First-principles data

Compound, Symmetry, Case, Theory, Result
CaSbS2Br, "Pnma, orthorhombic", -, r2SCAN, calculated minimum direct energy gap 1.71 eV
BaMg2Bi2, "P-3m1, trigonal", -, HSEsol, net magnetic moment μ 0.00 Bohr magnetons per atom
LuPdIn, "P-62m, hexagonal", -, r2SCAN, heat of formation -0.86 eV/atom
Na5Li3Te4, P-43m, -, PET-OMAD-S (machine-learned potential), transverse elastic wave velocity in the polycrystal 1.726 km s⁻¹; θ_D^el 188.1 K
TiSiO4, "F222, orthorhombic", -, PBEsol, θ_D^el 415.7 K
CsKHfO3, Cc, -, "at 0 K, r2SCAN", max. clamped EO coefficient r_ij 3.70 pm/V; maximum clamped electro-optic figure of merit n³r 20.1 pm/V; maximum clamped n³r/ε (ε along the applied field) 2.10 pm/V
LiCr2F6, P1, -, r2SCAN, net magnetic moment μ 0.78 Bohr magnetons per atom
VCoGe, "Pnma, orthorhombic", no spin, r2SCAN, shear modulus 95 GPa; Young's modulus 248 GPa